Calculated properties

Calculations on TlNCl (Immm) with r2SCAN+rVV10 yield a mean Bader atomic volume of thallium of 33.6 Å^3, a mean Bader atomic volume of nitrogen of 19.0 Å^3 and a mean Bader atomic volume of chlorine of 29.7 Å^3.